Simulation summary

Lu3ScS8 in P1 (lattice parameters set to YLu3S8 values) was studied in DFT-r2SCAN, where its lowest optical phonon frequency at Γ (imaginary shown as negative) equals 67.03 cm^-1, its average high-frequency dielectric constant equals 6.691 and its long-wavelength index of refraction (isotropic average) equals 2.587. Within PET-OMAD-S (machine-learned potential), MgTaIrZn in F-43m is found to have a lowest optical phonon frequency at Γ (imaginary shown as negative) of 106.9 cm^-1. Within DFT-HSE06, Al4As2PSb in I-4 (on the lattice of Ga4As2PSb) is found to have a lowest optical phonon frequency at Γ (imaginary shown as negative) of 99.21 cm^-1. Within EAM (force field), Zr4NiPd in P4/mmm is found to have a lowest optical phonon frequency at Γ (imaginary shown as negative) of 81.35 cm^-1. Within SevenNet-l3i5 (machine-learned potential), Er2AsO2 in I4/mmm is found to have a lowest optical phonon frequency at Γ (imaginary shown as negative) of 56.50 cm^-1. A15 Mo3Sn in Pm-3n (-0.8% biaxial strain in the (110) plane) was studied in DFT-PBEsol, where its lowest optical phonon frequency at Γ (imaginary shown as negative) equals 105.4 cm^-1. Within DFT-r2SCAN, KAuSe2 in P4/mbm is found to have a lowest optical phonon frequency at Γ (imaginary shown as negative) of 20.20 cm^-1, an average high-frequency dielectric constant of 7.149 and a long-wavelength index of refraction (isotropic average) of 2.674. Within rVV10, C17H22B10 in P-1 (under 1 GPa pressure) is found to have a lowest optical phonon frequency at Γ (imaginary shown as negative) of 51.52 cm^-1. Within MACE-MPA-0 (machine-learned potential), Ir2CoNi in C2/m (-0.75% uniaxial strain along [100]) is found to have a lowest optical phonon frequency at Γ (imaginary shown as negative) of 111.0 cm^-1. Within DFT-PBEsol, ZrTiW2Si2 in P4mm is found to have a lowest optical phonon frequency at Γ (imaginary shown as negative) of 128.0 cm^-1. Within DFT-HSE06, HfZr2Au in P4/mmm is found to have a lowest optical phonon frequency at Γ (imaginary shown as negative) of 73.76 cm^-1. Within MACE-MPA-0 (machine-learned potential), AuGa2AlSb4 in C2/m is found to have a lowest optical phonon frequency at Γ (imaginary shown as negative) of 42.86 cm^-1. Ir4Ni in R-3m (biaxial ε_∥ = -1%, (0001) plane) was studied in DFT-r2SCAN, where its lowest optical phonon frequency at Γ (imaginary shown as negative) equals 68.96 cm^-1. Within DFT-r2SCAN, TaNbTi in Imma (lattice parameters set to TaNbMn values) is found to have a lowest optical phonon frequency at Γ (imaginary shown as negative) of 86.88 cm^-1. In4As3Sb in R3m (-1.5% biaxial strain in the (0001) plane) was studied in N12, where its lowest optical phonon frequency at Γ (imaginary shown as negative) equals 31.45 cm^-1. Within DFT (LDA), BaBi2Te4 in R-3m is found to have a lowest optical phonon frequency at Γ (imaginary shown as negative) of 30.84 cm^-1. Within DFT-PBEsol, MnPt8 in I4/mmm (+4.5% shear strain between [100] and [001]) is found to have a lowest optical phonon frequency at Γ (imaginary shown as negative) of 96.20 cm^-1. Within DFT-PBEsol, Ag2Rh5 in I4/mmm (+1% [001] uniaxial strain) is found to have a lowest optical phonon frequency at Γ (imaginary shown as negative) of 67.71 cm^-1. Within rVV10, Se2F in C2/m is found to have a lowest optical phonon frequency at Γ (imaginary shown as negative) of 29.31 cm^-1. Within WC, BaAgC2 in P4/mmm is found to have a lowest optical phonon frequency at Γ (imaginary shown as negative) of -238.9 cm^-1. MgCdZn4O6 in Pmm2 was studied in DFT-r2SCAN, where its lowest optical phonon frequency at Γ (imaginary shown as negative) equals 52.56 cm^-1, its lattice thermal conductivity at room temperature, averaged over x, y and z equals 14.75 W/(m·K) and its orientation-averaged phonon thermal conductivity at room temperature for isotopically pure material equals 15.73 W/(m·K). Within DFT-HSE06, Co2NiAl in P4/mmm (-2% [110] uniaxial strain) is found to have a lowest optical phonon frequency at Γ (imaginary shown as negative) of 174.1 cm^-1. AgCuZnTiSe4 in I-4 was studied in PET-OMat-S (machine-learned potential), where its lowest optical phonon frequency at Γ (imaginary shown as negative) equals 41.87 cm^-1. MgTaN2 in I4_1/amd was studied in SG4, where its lowest optical phonon frequency at Γ (imaginary shown as negative) equals 122.8 cm^-1.